DFT-LDA predicts that wurtzite InN in P63mc (+4.5% shear strain between [1-100] and [0001]) has a calculated VBM–CBM gap of 0.00 eV. Measurements on unstrained InN (wurtzite, P63mc) find a band gap of 0.7 eV (298 K, approximate).
r2SCAN+SOC gives electrons as charge carriers in MoNiP8 in #163 (remark: The undoped crystal's own electrons and holes change the coefficient by 10 μV/K or more up to 10²⁰ per cm³ at 300 K, up to 10²¹ at 600 K and up to 10²¹ at 900 K, and the second set's often at heavier doping and lower temperature too. Those values, of which some even have their sign reversed, hang on the overlap, and on giving electrons and holes the same relaxation time. r2SCAN can close a real gap. HSE06 gives these bands no gap) a maximum power factor divided by relaxation time at 300 K of 5.9 ×10¹⁰ W/(m K² s), a maximum power factor divided by relaxation time at 600 K of 9.7 ×10¹⁰ W/(m K² s) and a maximum power factor divided by relaxation time at 900 K of 5.5 ×10¹⁰ W/(m K² s).